Simulation summary

1. Ta2WMoC4 in Pmm2: DFT (PBEsol) frequency of the lowest Γ-point optical mode (negative values denote imaginary frequencies) 92.45 1/cm, dimensionless electron–phonon coupling λ_el-ph 0.963, mean free path of electrons at 300 K 2.771 nm
2. Al2B3P5 in Imm2: DFT (PBEsol) frequency of the lowest Γ-point optical mode (negative values denote imaginary frequencies) 99.77 1/cm
3. Cs2Ag2SeTe in P-6m2, no. 187: r2SCAN meta-GGA frequency of the lowest Γ-point optical mode (negative values denote imaginary frequencies) 37.19 1/cm
4. Li2Na2SeTe in P4mm, no. 99: DFT-LDA frequency of the lowest Γ-point optical mode (negative values denote imaginary frequencies) -132.3 1/cm
5. FrNa2AsS4 in I-42m, +2.25% biaxial strain in the (100) plane, other dimensions held: r2SCAN meta-GGA frequency of the lowest Γ-point optical mode (negative values denote imaginary frequencies) 44.08 1/cm, average high-frequency dielectric constant 3.469, long-wavelength index of refraction (isotropic average) 1.863
6. 3C-aluminum nitride, uniaxial [111] strain of +0.75%: DFT (PBEsol) frequency of the lowest Γ-point optical mode (negative values denote imaginary frequencies) 643.0 1/cm, orientation-averaged phonon thermal conductivity at 300 K 273.8 W m-1 K-1, lattice thermal conductivity perpendicular to the c axis at 300 K 275.4 W m-1 K-1, κ_ph ∥ c at 300 K 270.5 W m-1 K-1, mean phonon thermal conductivity κ_ph at 300 K, excluding phonon-isotope scattering 274.3 W m-1 K-1; vs experiment: unstrained AlN (P63mc): thermal conductivity = 170 W/(m K) (manufacturer's data), thermal conductivity = 180 W/(m K) (ceramic, sintered); unstrained AlN (phase not stated): thermal conductivity = 180 W/(m K) (ceramic, sintered with 8% Y2O3, yttrium aluminate second phase)
7. AgCu2SbTe4 in I-42m, no. 121: SevenNet-l3i5 (machine-learned potential) frequency of the lowest Γ-point optical mode (negative values denote imaginary frequencies) 29.58 1/cm
8. Ag2CdSiSSe3 in Cm, no. 8, +2% equibiaxial strain in (001): HSE12 frequency of the lowest Γ-point optical mode (negative values denote imaginary frequencies) 37.65 1/cm
9. Sc3AgGa2 in P4/mmm, no. 123: HSE06 hybrid DFT frequency of the lowest Γ-point optical mode (negative values denote imaginary frequencies) 84.53 1/cm
10. Ti3ReNi2 in P4/mmm, +3% uniaxial strain along [100]: HSE06 hybrid DFT frequency of the lowest Γ-point optical mode (negative values denote imaginary frequencies) 95.58 1/cm
11. Ga2AlN2As in P3m1, no. 156, P = 2 GPa: r2SCAN meta-GGA frequency of the lowest Γ-point optical mode (negative values denote imaginary frequencies) 45.57 1/cm
12. Zr3Pt in Pm-3n, no. 223: EAM (force field) frequency of the lowest Γ-point optical mode (negative values denote imaginary frequencies) 51.60 1/cm
13. CdZn4S3Te2 in R3m, no. 160, under biaxial strain of +1.5% in the (11-20) plane, other dimensions fixed: HSE06 hybrid DFT frequency of the lowest Γ-point optical mode (negative values denote imaginary frequencies) 30.91 1/cm
14. Ga2AlN3 in P3m1, no. 156, uniaxial [0001] strain of -1.5%: DFT (PBEsol) frequency of the lowest Γ-point optical mode (negative values denote imaginary frequencies) 121.9 1/cm, orientation-averaged phonon thermal conductivity at 300 K 134.0 W m-1 K-1, lattice thermal conductivity perpendicular to the c axis at 300 K 151.0 W m-1 K-1, κ_ph ∥ c at 300 K 99.87 W m-1 K-1, mean phonon thermal conductivity κ_ph at 300 K, excluding phonon-isotope scattering 148.9 W m-1 K-1
15. Pb2CdS3 in Cmcm, no. 63: DFT (PBEsol) frequency of the lowest Γ-point optical mode (negative values denote imaginary frequencies) -50.14 1/cm
16. Hf2NbC3 in P-3m1, no. 164: DFT (PBEsol) frequency of the lowest Γ-point optical mode (negative values denote imaginary frequencies) 121.7 1/cm
17. Zr2CoAl8 in P4/mmm: DFT (PBEsol) frequency of the lowest Γ-point optical mode (negative values denote imaginary frequencies) 118.2 1/cm, phonon-limited basal-plane resistivity at 300 K 11.48 μΩ cm, phonon-limited electrical resistivity ρ_c at 300 K 28.01 μΩ cm, dimensionless electron–phonon coupling λ_el-ph 0.287, mean free path of electrons at 300 K 13.01 nm
18. RbScSe2 in R-3m: DFT-LDA frequency of the lowest Γ-point optical mode (negative values denote imaginary frequencies) 82.11 1/cm
19. KRhS2 in P-3m1, no. 164: DFT (PBEsol) frequency of the lowest Γ-point optical mode (negative values denote imaginary frequencies) 103.1 1/cm
20. Ti2CSi MAX phase: HSE06 hybrid DFT frequency of the lowest Γ-point optical mode (negative values denote imaginary frequencies) 123.5 1/cm
21. InGa6P7 in R3m, no. 160, +1% equibiaxial strain in (0001): r2SCAN meta-GGA frequency of the lowest Γ-point optical mode (negative values denote imaginary frequencies) 42.22 1/cm
22. Pb2CGe in P-4m2, no. 115: r2SCAN meta-GGA frequency of the lowest Γ-point optical mode (negative values denote imaginary frequencies) 25.69 1/cm
23. Lu2Mn3NiGe4 in C222, no. 21: MACE-MPA-0 (machine-learned potential) frequency of the lowest Γ-point optical mode (negative values denote imaginary frequencies) 62.66 1/cm
24. MgCu4P2 in P4_2/mnm, no. 136: r2SCAN meta-GGA frequency of the lowest Γ-point optical mode (negative values denote imaginary frequencies) 77.77 1/cm